DFT results

ZnGa2SiAs4 (I-42m) by r2SCANh → volume of the conventional unit cell (16 atoms) 352.0 Å³, volume per atom 22.00 Å³
trigonal HfTiNbN3 (P-3m1) by PET-OMat-S (machine-learned potential) → conventional cell volume (12 atoms) 129.6 Å³